First-principles data

amorphous Hf65Sc35 oxide
functional: r²SCAN+rVV10
remark: a learned potential made the glass
constant-volume specific heat (harmonic approximation, 500 K): 0.391 J/g·K
constant-volume specific heat (harmonic approximation, 600 K): 0.404 J/g·K

strontium neptunium nitride SrNp$_{2}$N$_{4}$ (space group I4$_{1}$/amd, no. 141)
functional: r2SCAN meta-GGA
E$_{hull}$: 0.0 meV/atom
cohesive energy per atom: 5.65 eV/atom
crystallographic density D$_{x}$: 8.29 g/cc
E$_{form}$ (SOC): -1.436 eV/atom

AuF$_{6}$O$_{3}$Ru$_{2}$ (space group Cm, no. 8)
functional: r2SCAN meta-GGA
pressure derivative of the band gap: 40.2 meV/GPa
calculated volume deformation potential of the band gap a$_{V}$: -1.55 eV
logarithmic volume derivative of the magnetic moment: -0.16
bulk modulus B: 38.7 GPa

ordered Ba$_{0.5}$Ca$_{0.5}$As (space group P$\bar{6}$2m, no. 189)
functional: r²SCAN+rVV10
E$_{hull}$: 36 meV/atom
cohesive energy per atom: 3.90 eV/atom
crystallographic density D$_{x}$: 4.38 g/cc